Computed values

Mo3B in Cmcm
functional: DFT-r2SCAN
superconducting critical temperature Tc at μ* = 0.10: 12 K
superconducting critical temperature Tc at μ* = 0.16: 7.4 K

ZnPt3Ca2 in R-3m, No. 166
functional: PBEsol+SOC
superconducting critical temperature Tc at μ* = 0.10: 0.00 K
superconducting critical temperature Tc at μ* = 0.16: 0.00 K

GaRhTh in P-62m, No. 189
functional: PBEsol+SOC
superconducting critical temperature Tc at μ* = 0.10: 0.44 K
superconducting critical temperature Tc at μ* = 0.16: 0.00 K